{"formula": "Ag2ZrTeO6", "sg": "R-3", "xc": "r2SCAN meta-GGA", "largest principal effective mass of holes [m_e]": 6.02, "vertical energy spacing from the valence band edge to the next band below [eV]": 0.22, "minimum interband spacing to the next-higher band over near-edge electron states [eV]": 1.96, "smallest energy separation to the next band among states near the valence band maximum [eV]": 0.06, "energy separation between the CBM and the opposite-spin conduction band edge [eV]": 0.00, "energy separation between the VBM and the opposite-spin valence band edge [eV]": 0.00}
{"formula": "CdCN2", "sg": "I-4m2", "xc": "r2SCAN meta-GGA", "largest principal effective mass of holes [m_e]": 1.50, "vertical energy spacing from the valence band edge to the next band below [eV]": 0.00, "min[E_CB2(k) − E_CB1(k)] for k near the CBM [eV]": 3.81, "smallest energy separation to the next band among states near the valence band maximum [eV]": 0.00}
{"formula": "Tl2NiSiS4", "sg": "I4/mcm", "xc": "r2SCAN+rVV10", "largest principal effective mass of holes [m_e]": 1.63, "vertical energy spacing from the valence band edge to the next band below [eV]": 0.29, "average effective mass of the heavier carrier [m_e]": 0.73, "electron–hole directional contrast": 26.5}
{"formula": "Pb2InSbO6", "sg": "R3", "xc": "r2SCAN meta-GGA", "largest principal effective mass of holes [m_e]": 2.63, "vertical energy spacing from the valence band edge to the next band below [eV]": 0.22, "minimum interband spacing to the next-higher band over near-edge electron states [eV]": 3.96, "smallest energy separation to the next band among states near the valence band maximum [eV]": 0.05, "energy separation between the CBM and the opposite-spin conduction band edge [eV]": 0.00, "energy separation between the VBM and the opposite-spin valence band edge [eV]": 0.00}